{"compound": "orthorhombic Si₂N₃H", "space_group": "#36", "method": "derived from diffusion Monte Carlo on cohesion (with LDA's fixed nodes) and from the RPA on formation and cohesion (on r2SCAN's orbitals)", "RPA underestimation of the cohesive energy [eV/atom]": 0.22}
{"compound": "rhombohedral Mg₂NCl", "space_group": "#166", "method": "derived from diffusion Monte Carlo on cohesion (with LDA's fixed nodes) and from the RPA on formation and cohesion (on r2SCAN's orbitals)", "RPA underestimation of the cohesive energy [eV/atom]": 0.10}
{"compound": "Ba8As5H", "space_group": "C2", "method": "derived from diffusion Monte Carlo on cohesion (with LDA's fixed nodes) and from the RPA on formation and cohesion (on r2SCAN's orbitals)", "RPA underestimation of the cohesive energy [eV/atom]": 0.15}